First-principles data

When Re53 Sn1 (space group No. 155) is calculated with PBEsol, the total spin moment is 0.00 μB/formula unit. We ran r2SCAN+rVV10 on Al6 Sb4 Te3 (space group No. 9) and found that its total spin moment is 0.00 μB/formula unit. We ran r2SCAN on Ba2CuTeO6 (space group C2/m) and found that its total spin moment is 0.00 μB/formula unit. When Ba1 O3 Ti1 (space group No. 2) is calculated with HSEsol, the total spin moment is 0.00 μB/formula unit. We ran PBEsol on Nb1 O4 V1 (space group No. 65) (remark: other calculations of this phase find no net moment) and found that its total spin moment is 1.83 μB/formula unit. We ran r2SCAN on Ca1 Ni1 Sb1 (space group No. 62) and found that its total spin moment is 0.00 μB/formula unit. When Cu16 Mg1 Ni47 (space group No. 139) is calculated with r2SCAN (remark: the magnetic order is undecided), the total spin moment is 25.32 μB/formula unit. When Ca2 N1 P1 Sr1 (space group No. 9) is calculated with r2SCAN, the total spin moment is 0.00 μB/formula unit. We ran r2SCAN+D4 on chalcopyrite ZnSiAs2 and found that its total spin moment is 0.00 μB/formula unit. We ran r2SCAN+U on In2 Ni1 O8 Pu1 (space group No. 12) and found that its total spin moment is 0.00 μB/formula unit. We ran vdW-DF2 on hexagonal CrH and found that its total spin moment is 0.00 μB/formula unit. We ran r2SCAN on Al2 Mo1 O5 (space group No. 15) (remark: the magnetic order is undecided) and found that its total spin moment is 0.38 μB/formula unit.